| crystal | space group | method | result |
|---|---|---|---|
| Nb2MoPt | Fm-3m | PET-OMAD-S (machine-learned potential) | cell volume V (16 atoms) 261.5 Å³ |
| RaLa₂Br₈ | C2/m, No. 12 | r²SCAN+rVV10 | unit cell volume 700.0 Å³; number of atoms in the cell 22 |
| YTi2O4 | Cmcm | r²SCAN | volume of the conventional unit cell 308.0 Å³; number of atoms in the cell 28 |
| ScFeGe | P6̄2m, No. 189 | r²SCAN | unit-cell volume (9 atoms) 147.2 Å³ |